Simulation summary

MnNi5Zn2 in I4/mmm was studied in DFT (r2SCAN), where its unit-cell volume equals 182.6 Å³ and its number of atoms in the cell equals 16.
Within DFT-PBEsol, Al$_{4}$Co$_{2}$Ti in Cm, monoclinic is found to have a unit-cell volume (Z = 2) of 185.6 Å³.
Within PET-OMat-S (machine-learned potential), Co6Cu in P-3m1 is found to have a unit cell volume (Z = 2) of 153.4 Å³.
B2 NiMn in Pm-3m was studied in hybrid DFT (HSE06), where its volume of the conventional unit cell (Z = 1) equals 25.93 Å³.
Within r²SCAN+SOC, RhSbSe in P213 is found to have a cell volume (Z = 4) of 241.2 Å³.
Within r²SCAN+rVV10, Cu$_{2}$Se$_{3}$Si in Cc, monoclinic is found to have a cell volume V (Z = 4) of 489.6 Å³.
Within revPBE, Ba$_{3}$MgNb$_{2}$O$_{9}$ in P-3m1, trigonal is found to have a cell volume of 215.5 Å³ and a number of formula units Z of 1.
FePb in P6/mmm, hexagonal was studied in DFT (r2SCAN), where its cell volume V (Z = 3) equals 123.6 Å³.
Within SevenNet-0 (machine-learned potential), NbHfSnPbO6 in F-43m is found to have a conventional cell volume of 564.1 Å³ and a number of formula units Z of 4.
Within DFT-PBEsol, HfO$_{8}$SnZn$_{4}$ in F-43m, cubic is found to have a volume of the unit cell (Z = 4) of 647.0 Å³.
Within DFT-PBEsol, AgAlAu$_{3}$ in Cm, monoclinic is found to have a volume of the unit cell (Z = 2) of 165.0 Å³ and a volume per atom of 16.50 Å³.
CGeO$_{6}$Si in P2, monoclinic was studied in MACE-MPA-0+D3(BJ) (machine-learned potential), where its volume of the conventional unit cell (Z = 1) equals 111.0 Å³.
Within DFT (r2SCAN), CsFe$_{2}$KS$_{4}$ in C2, monoclinic is found to have a volume of the unit cell of 845.1 Å³, a number of formula units Z of 4 and a volume per atom of 26.41 Å³.
Ba2LaFe3O9 in P-3m1 was studied in DFT (r2SCAN), where its unit cell volume equals 181.5 Å³ and its number of formula units Z equals 1.
GePb3C3Sn in R3m was studied in PET-OMAD-S (machine-learned potential), where its unit cell volume (hexagonal axes, Z = 3) equals 489.2 Å³.
AlAs$_{3}$Ga$_{3}$P in R3m, rhombohedral was studied in PET-MAD-S 1.6 (machine-learned potential), where its unit-cell volume (hexagonal axes) equals 532.6 Å³ and its number of formula units Z equals 3.
Within DFT (r2SCAN), ScSe5 in P21/c is found to have a unit-cell volume of 649.7 Å³ and a number of atoms in the cell of 24.
Ca$_{2}$MgNP in Pmm2, orthorhombic was studied in DFT (r2SCAN), where its unit cell volume (5 atoms) equals 93.30 Å³ and its volume per atom equals 18.66 Å³.
MoNbSe$_{2}$Te$_{2}$ in P2/m, monoclinic was studied in SevenNet-l3i5 (machine-learned potential), where its cell volume V equals 159.1 Å³ and its number of atoms in the cell equals 6.
GeTa2O6 in C2/c was studied in DFT-PBE, where its unit cell volume (Z = 4) equals 469.4 Å³.
Within DFT (r2SCAN), MoN$_{2}$Ni in P6$_{3}$/mmc, hexagonal is found to have a unit cell volume of 75.36 Å³, a number of atoms in the cell of 8 and a volume per atom of 9.420 Å³.
Within DFT (r2SCAN), Ti3Nb2C4 in C2/m is found to have a unit cell volume (18 atoms) of 209.7 Å³.
Within r²SCAN+rVV10, Ag$_{4}$AsCd$_{2}$In$_{7}$Li$_{6}$S$_{16}$Se$_{4}$ in I-4, tetragonal is found to have a cell volume V of 1887 Å³ and a number of formula units Z of 2.
Within PET-OMAD-S+D3(BJ) (machine-learned potential), C6H3Cl3 in C2/c is found to have a unit cell volume of 660.8 Å³, a number of formula units Z of 4 and a volume per atom of 13.77 Å³.